HfRh4Zn2Sn (P4/mmm) / r2SCAN / R at λ = 450 nm: 51 % / R at λ = 550 nm: 53 % / R at λ = 633 nm: 49 % / R at λ = 650 nm: 47 %
Cr2Ni5Rh (Immm) / r2SCAN / R at λ = 450 nm: 60 % / R at λ = 550 nm: 64 % / R at λ = 633 nm: 65 % / R at λ = 650 nm: 65 %
Pt3CuAu2 (P-3m1) / r2SCAN / R at λ = 450 nm: 60 % / R at λ = 550 nm: 65 % / R at λ = 633 nm: 68 % / R at λ = 650 nm: 68 %
La2NiRu2 (Immm) / r2SCAN / R at λ = 450 nm: 59 % / R at λ = 550 nm: 59 % / R at λ = 633 nm: 58 % / R at λ = 650 nm: 58 %
CaLa2HfAs4 (P2/m) / r2SCAN+rVV10 / R at λ = 450 nm: 34 % / R at λ = 550 nm: 37 % / R at λ = 633 nm: 38 % / R at λ = 650 nm: 38 %
Ti2Zn3Ga3 (Pmmm) / r2SCAN / R at λ = 450 nm: 50 % / R at λ = 550 nm: 52 % / R at λ = 633 nm: 50 % / R at λ = 650 nm: 50 %
Sr3Au3Zn2 (Cmcm) / r2SCAN / R at λ = 450 nm: 58 % / R at λ = 550 nm: 62 % / R at λ = 633 nm: 62 % / R at λ = 650 nm: 62 %
Sc6Sb3As2Se (C2/m) / r2SCAN / R at λ = 450 nm: 42 % / R at λ = 550 nm: 39 % / R at λ = 633 nm: 39 % / R at λ = 650 nm: 40 %